Al3PAsSb [P3m1] was studied in LDA, where its volume of the unit cell equals 140.5 Å³ and its number of formula units Z equals 1. ZnCdO₂ [R3m, rhombohedral] was studied in r2SCAN, where its unit cell volume (hexagonal axes, 12 atoms) equals 166.6 Å³. Within PET-OMat-S (machine-learned potential), TaNbCN [Pmm2] is found to have a unit cell volume of 45.31 Å³, a number of atoms in the cell of 4 and a volume per atom of 11.33 Å³. Zn₄Te₃S [P-43m, cubic] was studied in r2SCAN, where its unit-cell volume equals 209.2 Å³ and its number of formula units Z equals 1. Within SCAN, CsHBr₂ [I4/mcm, tetragonal] is found to have a unit cell volume (16 atoms) of 550.8 Å³. Within EAM (force field), PdTi₃ [Pm-3n, cubic] is found to have a cell volume V of 140.5 Å³ and a number of atoms in the cell of 8. Ag2Pt(NH3)4(C2O4)2 [P21/c] was studied in r2SCAN+rVV10, where its volume of the unit cell equals 608.8 Å³ and its number of formula units Z equals 2. Within r2SCANh, BiCuOS (bismuth copper oxysulfide) [P4/nmm, tetragonal] is found to have a volume of the conventional unit cell of 127.6 Å³ and a number of atoms in the cell of 8.